Formula & Functional & Remark & Result \\
\hline
a-Si3C (density 2.384 g/cm³) & r2SCAN+rVV10 & a learned potential made the glass; this method failed its lab check; its conductivities tend to be low & Allen-Feldman thermal conductivity at 600 K 0.833 W/(m K) \\
a-SiC0.816N0.224 (density 2.800 g/cm³) & r2SCAN+rVV10 & a learned potential made the glass; this method failed its lab check; its conductivities tend to be low & Allen-Feldman thermal conductivity at 100 K 0.552 W/(m K); Allen-Feldman thermal conductivity at 150 K 0.887 W/(m K); Allen-Feldman thermal conductivity at 200 K 1.13 W/(m K); Allen-Feldman thermal conductivity at 250 K 1.30 W/(m K); Allen-Feldman thermal conductivity at 400 K 1.56 W/(m K); Allen-Feldman thermal conductivity at 500 K 1.65 W/(m K) \\
amorphous zirconium barium oxide (Ba/(Zr+Ba) = 0.38) & r2SCAN+rVV10 & a learned potential made the glass; this method failed its lab check; its conductivities tend to be low & Allen-Feldman thermal conductivity at 600 K 0.711 W/(m K) \\
a-Hf-Ti-O (cation ratio Hf:Ti = 55:45) & r2SCAN+rVV10 & a learned potential made the glass; this method failed its lab check; its conductivities tend to be low & Allen-Feldman thermal conductivity at 100 K 0.407 W/(m K); Allen-Feldman thermal conductivity at 150 K 0.584 W/(m K); Allen-Feldman thermal conductivity at 200 K 0.722 W/(m K); Allen-Feldman thermal conductivity at 250 K 0.823 W/(m K); Allen-Feldman thermal conductivity at 400 K 0.990 W/(m K); Allen-Feldman thermal conductivity at 500 K 1.04 W/(m K) \\
amorphous gallium tin indium zinc oxide (Sn/(Ga+Sn+In+Zn) = 0.28, In/(Ga+Sn+In+Zn) = 0.22, Zn/(Ga+Sn+In+Zn) = 0.21) & r2SCAN+rVV10 & a learned potential made the glass; this method failed its lab check; its conductivities tend to be low & Allen-Feldman thermal conductivity at 100 K 0.448 W/(m K); Allen-Feldman thermal conductivity at 150 K 0.590 W/(m K); Allen-Feldman thermal conductivity at 200 K 0.685 W/(m K); Allen-Feldman thermal conductivity at 250 K 0.751 W/(m K); Allen-Feldman thermal conductivity at 400 K 0.852 W/(m K); Allen-Feldman thermal conductivity at 500 K 0.882 W/(m K) \\
a-S-Ge-Sb (35 at.% Ge and 25 at.% Sb, balance S) & r2SCAN+rVV10 & a learned potential made the glass; this method failed its lab check; its conductivities tend to be low & Allen-Feldman thermal conductivity at 100 K 0.159 W/(m K); Allen-Feldman thermal conductivity at 150 K 0.172 W/(m K); Allen-Feldman thermal conductivity at 200 K 0.178 W/(m K); Allen-Feldman thermal conductivity at 250 K 0.181 W/(m K); Allen-Feldman thermal conductivity at 400 K 0.185 W/(m K); Allen-Feldman thermal conductivity at 500 K 0.186 W/(m K) \\
a-Si0.738C0.262:H (39 at.% H, density 2.186 g/cm³) & r2SCAN+rVV10 & a learned potential made the glass; the alloy has partly unmixed; this method failed its lab check; its conductivities tend to be low & Allen-Feldman thermal conductivity at 600 K 0.635 W/(m K) \\
amorphous Ti51Al31Zr18 oxide & r2SCAN+rVV10 & a learned potential made the glass; this method failed its lab check; its conductivities tend to be low & Allen-Feldman thermal conductivity at 100 K 0.509 W/(m K); Allen-Feldman thermal conductivity at 150 K 0.772 W/(m K); Allen-Feldman thermal conductivity at 200 K 0.967 W/(m K); Allen-Feldman thermal conductivity at 250 K 1.11 W/(m K); Allen-Feldman thermal conductivity at 400 K 1.34 W/(m K); Allen-Feldman thermal conductivity at 500 K 1.42 W/(m K) \\
a-Se-Sb-As (31 at.% Sb and 13 at.% As, balance Se) & r2SCAN+rVV10 & a learned potential made the glass; this method failed its lab check; its conductivities tend to be low & Allen-Feldman thermal conductivity at 100 K 0.147 W/(m K); Allen-Feldman thermal conductivity at 150 K 0.156 W/(m K); Allen-Feldman thermal conductivity at 200 K 0.160 W/(m K); Allen-Feldman thermal conductivity at 250 K 0.162 W/(m K); Allen-Feldman thermal conductivity at 400 K 0.164 W/(m K); Allen-Feldman thermal conductivity at 500 K 0.165 W/(m K) \\
a-Te-Ge-As (33 at.% Ge and 17 at.% As, balance Te) & r2SCAN+rVV10 & a learned potential made the glass; this method failed its lab check; its conductivities tend to be low & Allen-Feldman thermal conductivity at 100 K 0.134 W/(m K); Allen-Feldman thermal conductivity at 150 K 0.140 W/(m K); Allen-Feldman thermal conductivity at 200 K 0.143 W/(m K); Allen-Feldman thermal conductivity at 250 K 0.144 W/(m K); Allen-Feldman thermal conductivity at 400 K 0.145 W/(m K); Allen-Feldman thermal conductivity at 500 K 0.145 W/(m K) \\
amorphous aluminum silicon strontium oxide (Si/(Al+Si+Sr) = 0.22, Sr/(Al+Si+Sr) = 0.2) & r2SCAN+rVV10 & a learned potential made the glass; this method failed its lab check; its conductivities tend to be low & Allen-Feldman thermal conductivity at 100 K 0.426 W/(m K); Allen-Feldman thermal conductivity at 150 K 0.601 W/(m K); Allen-Feldman thermal conductivity at 200 K 0.725 W/(m K); Allen-Feldman thermal conductivity at 250 K 0.814 W/(m K); Allen-Feldman thermal conductivity at 400 K 0.965 W/(m K); Allen-Feldman thermal conductivity at 500 K 1.02 W/(m K) \\
a-SiCaON (23.7 at.% Si, 17.1 at.% Ca, 48.5 at.% O and 10.7 at.% N) & r2SCAN+rVV10 & a learned potential made the glass; this method failed its lab check; its conductivities tend to be low & Allen-Feldman thermal conductivity at 100 K 0.461 W/(m K); Allen-Feldman thermal conductivity at 150 K 0.632 W/(m K); Allen-Feldman thermal conductivity at 200 K 0.743 W/(m K); Allen-Feldman thermal conductivity at 250 K 0.820 W/(m K); Allen-Feldman thermal conductivity at 400 K 0.947 W/(m K); Allen-Feldman thermal conductivity at 500 K 0.991 W/(m K) \\
amorphous Ge15In15Te70 & r2SCAN+rVV10 & a learned potential made the glass; this method failed its lab check; its conductivities tend to be low & Allen-Feldman thermal conductivity at 100 K 0.124 W/(m K); Allen-Feldman thermal conductivity at 150 K 0.129 W/(m K); Allen-Feldman thermal conductivity at 200 K 0.130 W/(m K); Allen-Feldman thermal conductivity at 250 K 0.131 W/(m K); Allen-Feldman thermal conductivity at 400 K 0.132 W/(m K); Allen-Feldman thermal conductivity at 500 K 0.132 W/(m K) \\
amorphous lanthanum niobium oxide (Nb/(La+Nb) = 0.5) & r2SCAN+rVV10 & a learned potential made the glass; this method failed its lab check; its conductivities tend to be low & Allen-Feldman thermal conductivity at 100 K 0.386 W/(m K); Allen-Feldman thermal conductivity at 150 K 0.507 W/(m K); Allen-Feldman thermal conductivity at 200 K 0.593 W/(m K); Allen-Feldman thermal conductivity at 250 K 0.653 W/(m K); Allen-Feldman thermal conductivity at 400 K 0.751 W/(m K); Allen-Feldman thermal conductivity at 500 K 0.782 W/(m K) \\
amorphous Si67La33 oxynitride with 55% N & r2SCAN+rVV10 & a learned potential made the glass; this method failed its lab check; its conductivities tend to be low & Allen-Feldman thermal conductivity at 100 K 0.342 W/(m K); Allen-Feldman thermal conductivity at 150 K 0.487 W/(m K); Allen-Feldman thermal conductivity at 200 K 0.596 W/(m K); Allen-Feldman thermal conductivity at 250 K 0.676 W/(m K); Allen-Feldman thermal conductivity at 400 K 0.818 W/(m K); Allen-Feldman thermal conductivity at 500 K 0.868 W/(m K) \\
amorphous Al56Lu33Si11 oxide & r2SCAN+rVV10 & a learned potential made the glass; this method failed its lab check; its conductivities tend to be low & Allen-Feldman thermal conductivity at 100 K 0.356 W/(m K); Allen-Feldman thermal conductivity at 150 K 0.519 W/(m K); Allen-Feldman thermal conductivity at 200 K 0.642 W/(m K); Allen-Feldman thermal conductivity at 250 K 0.734 W/(m K); Allen-Feldman thermal conductivity at 400 K 0.890 W/(m K); Allen-Feldman thermal conductivity at 500 K 0.941 W/(m K) \\